DFT results

[r2SCAN+rVV10] two-layer CaCl2O4: work of separation W_sep = 0.332 J m-2, tangential stiffness = 38.9 GPa/nm, gap between the layers' outermost nuclei = 1.85 Å
[DFT (r2SCAN)] SrNiZn2Ga (Imm2, orthorhombic): volume-normalized absorption cross section of a small nanosphere in water (400–700 nm) = 22 μm²/μm³, volume-normalized absorption cross section of a small nanosphere in water (700–1350 nm) = 5.9 μm²/μm³
[DFT (r2SCAN)] Ba5RhAg (P2_1/m, monoclinic): EFG Vzz (Rh) = -4.81 ×10²¹ V/m², asymmetry parameter η of the Rh EFG tensor = 0.31, EFG Vzz (Ag) = -8.02 ×10²¹ V/m², asymmetry parameter η of the Ag EFG tensor = 0.10
[DFT (r2SCAN)] Sr3Rh2O7 (Ccce, orthorhombic): EFG Vzz (Rh) = 9.03 ×10²¹ V/m², asymmetry parameter η of the Rh EFG tensor = 0.01
[PET-OMAD-S (machine-learned potential)] Hf3Zr3PdSb2 (P-62m, hexagonal), +3% biaxial strain in the (0001) plane: strain energy = 19.77 meV/atom, ⟨σ∥⟩ (tension positive) = 5.314 GPa
[r2SCAN+rVV10 with HSE06 band edges] cubic Nb3Pt(111)/rhombohedral Bi2Se3(0001) interface (remark: this method failed a lab check: a barrier's change between two metals on one substrate): p-type SBH = 0.17 eV
[DFT (r2SCAN)] Ti2N2O (Cmc21) (remark: doubtful): directional harmonic mean hole mass ⟨1/mh*⟩⁻¹ = 2.061 m₀
[DFT (r2SCAN)] Ca3SiO4Br2 (P-1, triclinic): elastic tensor component C24 = -0.1 GPa, elastic tensor component C25 = 7.3 GPa, elastic tensor component C26 = 4.9 GPa, elastic tensor component C34 = 0.0 GPa, elastic tensor component C35 = 3.7 GPa, elastic tensor component C36 = 0.4 GPa
[hybrid DFT (HSE06)] Fe4C2AsSe (P-6m2, hexagonal) (remark: doubtful: it relaxed to a cell whose proportions differ from the given one's by over 8%): magnetic moment per atom = 1.4 μB per atom
[r2SCAN+rVV10] SrMg2Sb0.476As1.524 (P-3m1, trigonal), configurationally random alloy: ΔH_mix = 14.0 meV/atom, mixing enthalpy interaction parameter = 0.193 eV per shared site, mass density = 3.94 g/cm^3, departure of the cell volume from Vegard's law (positive if larger) = 0.1 %
[DFT (r2SCAN)] Zr4CuGa3 (Pmm2, orthorhombic): L* value = 69, a* value = 5, CIE b* = 0.00, colour coordinate C* (CIELAB) = 5
[DFT (r2SCAN)] Ti3NbSn2 (Cmmm): minimum Ti–Sn interatomic distance = 2.81 Å, minimum Ti–Nb interatomic distance = 2.88 Å
[DFT (r2SCAN)] CaNi4Ge2 (P4_2/mnm, tetragonal): bare intraband plasma frequency ħω_p = 3.53 eV, lowest of the three principal unscreened plasma energies = 2.72 eV, position of the lowest plasmon resonance = 16.67 eV, plasmonic quality factor −ε1/ε2 at 633 nm = 0.44, solar absorptance αs (opaque) = 38 %, daylight transmission at 10 nm thickness = 29 %
[TASK] Al2IClBr4 (P1, triclinic): theoretical band gap = 4.8 eV
[r2SCAN+rVV10] cubic HfMo2(100)/monoclinic GdTaO4(001) interface (remark: this method failed a lab check: work of separation): W_sep = 2.65 J m-2
[hybrid DFT (HSE06)] ZrH2S (R3m, rhombohedral): theoretical Eg^dir = 0.96 eV, theoretical Eg^SOC = 0.75 eV
[r2SCAN with spin–orbit coupling] MnCo5 (C2/m, monoclinic): spin magnetization = 2.20 T
[r2SCAN+rVV10] Al5Sb3Po3 (Pmm2, orthorhombic): V/N = 32 Å³ per atom
[DFT (r2SCAN)] alpha-quartz silica, K-C pair (K_{i}–C_{O}) (remark: C_O–K_i(+3) may not be converged; the host may rearrange around C_O–K_i(+3)): binding energy of the complex (energy released on pairing) for C_{O}•• + K_{i}• -> (C_{O}-K_{i})••• = -1.09 eV
[DFT-PBEsol] Pd2Cl5F3 (Cm, monoclinic), -2.4% biaxial strain in the (001) plane: V/N = 18 Å³ per atom
[M11-L] LaAlTeSe (Pm, monoclinic), 1 + 1 superlattice: CBM effective mass = 0.54 m₀
[r2SCAN+rVV10] Ba3AlP3 (Cmce, orthorhombic), at 300 K: median mean free path of heat-carrying phonons = 40 nm, median vg of heat-carrying phonons = 1.9 km/s, thermal-conductivity-weighted median phonon lifetime = 16 ps
[r2SCAN+rVV10] antiperovskite La3InO (Pm-3m): Bader partial charge averaged over La sites = 1.09 e, Bader partial charge averaged over In sites = -1.80 e, Bader partial charge averaged over O sites = -1.48 e
[r2SCAN shifted to the HSE06 gap] KCuTiS3 (P2_1/m, monoclinic): RI (long-wavelength limit) = 2.82, ε∞ = 7.98, 589 nm refractive index = 3.39, birefringence in the long-wavelength limit = 0.636, birefringence Δn at 589 nm = 1.298, photon energy at which the direct absorption coefficient reaches 1 μm⁻¹ = 1.13 eV